Calculated properties

formula, symmetry, system, theory, strain energy per atom [meV/atom], average in-plane stress (tensile positive) [GPa]
AgCaClSe, R3̄m, -1.5% biaxial strain in the (0001) plane, r2SCAN+D3(BJ), 2.464, -1.115